compound, space group, method, volume of the conventional unit cell (Z = 4) [Å³], volume per atom [Å³]
Na2HgBi intermetallic, "Fm-3m, No. 225", r2SCAN+rVV10, 408.5, 25.53